At the DFT-PBEsol level, Ti2CoN2 (space group I4/mmm) shows a unit-cell volume (10 atoms) of 97.29 Å³.
According to HISS, V2CrTi (space group P4/mmm) has a conventional cell volume (Z = 1) of 52.83 Å³.
According to SevenNet-0 (machine-learned potential), NiZn7 (space group Fm-3m) has a volume of the conventional unit cell (Z = 4) of 444.6 Å³ and a volume per atom of 13.89 Å³.
At the PET-MAD-S 1.6 (machine-learned potential) level, tetragonal K2SrMgP2 (space group P-4m2) shows a volume of the unit cell of 181.7 Å³ and a number of formula units Z of 1.